DFT results

| crystal | symmetry | functional | theoretical E_gap [eV] |
|---|---|---|---|
| K2MnO7V2 | P-421m, #113 | r2SCAN+U | 2.5 |